At the r²SCAN level, tetragonal Cd2GeSiP4 [I-4] shows a lattice thermal conductivity along the a axis at 300 K from the Boltzmann transport equation with r2SCAN of 13.32 W/(m·K), a r2SCAN lattice thermal conductivity κL in the b direction at 300 K from the phonon Boltzmann equation of 13.32 W/(m·K), a κL along c at 300 K (r2SCAN-BTE) of 12.36 W/(m·K), a phonon mean free path at 50% cumulative lattice thermal conductivity at 300 K (BTE, r2SCAN) of 501.6 nm, a κL (avg., isotopically pure, 300 K, r2SCAN-BTE) of 13.31 W/(m·K) and a four-phonon (4ph) share of scattering among the phonons responsible for heat transport at 300 K from the Peierls–Boltzmann equation in r2SCAN of 10.0 %.
According to SevenNet-0 (machine-learned potential), orthorhombic MgYNO [Pca21] has a softest optical mode frequency at q = 0 (negative if unstable) of 131.8 cm⁻¹.
According to r2SCAN+rVV10, rhombohedral LiNi6I12Br [R-3] has a highest magnetic moment on any atom of 1.36 μ_B, a magnetisation μ0M of 0.00 T and an energy advantage of parallel spin alignment over the best alternative arrangement of -111 meV per magnetic atom.
At the HSE06+D3 level, monoclinic Bi3SbTe6 [C2/m] shows a theoretical minimum vertical gap between the valence and conduction bands of 0.51 eV and a calculated density of 7.87 g/cm3.
At the r²SCAN level, orthorhombic Ti5Au6Zn [Immm] shows a distance between the nearest gold and zinc atoms of 2.65 angstrom and a distance between the nearest titanium and gold atoms of 2.74 angstrom.
According to r²SCAN, rhombohedral LaPd6B [R-3m] has a heat of formation of -0.47 eV per atom.
According to r²SCAN, orthorhombic BaSrPt2Ga4 [Amm2] has an ε′(633 nm) of -7.0 and an ε2 at 633 nm of 15.
At the r2SCAN with HSE06 band edges level, Co on Zr's site in ZrSiO4 [I41/amd] (remark: further charges may be stable) shows a no. of unpaired e⁻ (charge +2) of 1, a no. of unpaired e⁻ (charge 0) of 5, a no. of unpaired e⁻ (charge -1) of 4, a no. of unpaired e⁻ (charge -2) of 3 and a no. of unpaired e⁻ (charge -3) of 2.
According to r2SCAN, Reuss's bound, as under hydrostatic pressure, beta-GaS [P63/mmc] has a B0 of 12 GPa. Experiment gives it a bulk modulus of 37 GPa.
At the PBE0 level, tetragonal SrCrO2 [P4/mmm] (+2% isotropic strain within the (100) plane) shows a net magnetic moment μ of 0.00 μ_B/atom.
At the r2SCAN+rVV10 level, orthorhombic FrNbS3 [Pnma] shows an energy above the ground-state hull of 0.0 meV per atom, a calculated density of 4.58 g/cm3 and an energy of formation including the spin-orbit interaction of -1.309 eV per atom.
According to r2SCAN+rVV10, CsYI4 [C2/c] has a mh* along b of 1.5 m_e, an effective mass of holes at 15° to the ab-plane normal of 1.6 m_e and a hole eff. mass (15° from a) of 9.7 m_e.
At the HSE06 level, the (11-1) monoclinic Zn2Ge2AsP3 surface [C2] (top layer ZnGeAsP, then ZnGeP2, from the bulk band edges) shows a surface electron affinity χ of 3.80 eV.
At the r²SCAN level, orthorhombic CuSbSe [Pnma] shows a lowest E_f (antisite pair) of 1.29 eV.
According to HSE06, orthorhombic SnPbSi6C4Ge4 [Amm2] (remark: doubtful: it includes the strain energy of another functional's geometry) has a heat of formation of 0.42 eV per atom.
According to r²SCAN, monoclinic TlPbO(AsO4) [C2/c] has a Pb 6p electron count per atom (filled states) of 0.8, a Pb 6p-band center vs. VBM (occupied states) of -2.66 eV, an As 4s electron count per atom (filled states) of 0.6, an As 4s-band center vs. VBM (occupied states) of -8.12 eV, an As 4p electron count per atom (filled states) of 1.2 and an As 4p-band center vs. VBM (occupied states) of -4.37 eV.
According to r²SCAN, BiCmO3 [C2/m] has an energy above the ground-state hull of 0.0 meV per atom, an atomization energy per atom of 5.31 eV per atom, a calculated density of 10.67 g/cm3, a M_tot of 0.00 μB per formula unit and an energy of formation including the spin-orbit interaction of -2.291 eV per atom.
At the r2SCAN, harmonic level, orthorhombic TiGeO4 [Cmmm] shows a minimum optical phonon frequency at q = 0 (r2SCAN, imaginary given as negative) of 118 cm⁻¹, an ω_max(Γ) (r2SCAN, no LO-TO splitting) of 826 cm⁻¹, a lowest phonon frequency at cell-doubling wave vectors from r2SCAN (negative values denote imaginary modes) of 100 cm⁻¹, a softest unstable phonon frequency calculated with the r2SCAN functional (negative, or 0 if there is none) of 0 cm⁻¹, a highest lattice vibrational frequency from the r2SCAN meta-GGA of 843 cm⁻¹ and a phonon DOS centroid (r2SCAN) of 417 cm⁻¹.
At the r2SCAN shifted to the HSE06 gap + SOC level, monoclinic CdAtBr [P21/m] shows a theoretical offset of the absorption onset above the band gap of 0.25 eV, a direct-transition absorption onset at α = 10 × 10⁴ cm⁻¹ of 2.94 eV, an optical absorption coefficient for vertical transitions at a wavelength of 589 nm of 2.0 per μm and a theoretical maximum power conversion efficiency of a 0.5 μm thick solar cell from direct absorption of 19.1 %.
According to r²SCAN, MnPd9Ga2 [P4/mmm] has a Mn 3d PDOS at EF (states/eV/Mn atom) of 0.21, a Pd 4d PDOS at EF (states/eV/Pd atom) of 0.79, a Ga 4s PDOS at EF (states/eV/Ga atom) of 0.16 and a Ga 4p PDOS at EF (states/eV/Ga atom) of 0.14.
At the r2SCAN+rVV10 level, Fd-3m Si(110) on R-3m Bi2Te3(0001), fit 2 shows an interface separation energy of 0.720 J/m^2, a minimum distance across the interface d_min of 2.60 angstrom and an interface dipole barrier of 0.142 eV.
At the r2SCAN+rVV10 level, Bi2In2Se5 [P-3m1] shows an exfoliation energy normalised by in-plane area of 19.2 meV/Å^2, an exfoliation energy E_exf of 32 meV per atom, a monolayer DOS at EF of 0.14 per eV per atom, a monolayer band overlap of 0.29 eV and a single-layer work function Φ of 4.78 eV.
At the r2SCAN+U level, orthorhombic Ca2MoO4 [Pbca] (remark: without LO-TO splitting) shows an ω_max(Γ) of 740 cm⁻¹.
According to r²SCAN, Y4PtGe8 [Pmm2] has a (ρλ)_max (worst transport axis) of 62.6 ×10⁻¹⁶ Ω m².